With r²SCAN, we obtain for Ag₂PbO₂ (silver plumbite) (C2/c) a ΔE_f of -0.63 eV per atom. With r²SCAN, we obtain for BaSbO₃ (Fm3̄m) a ΔE_f of -2.20 eV per atom. With r²SCAN, we obtain for MnAs₈Te (Pc) a ΔE_f of -0.07 eV per atom. With PBEsol, we obtain for AgTi₃ (I4/mmm) a ΔE_f of 0.05 eV per atom.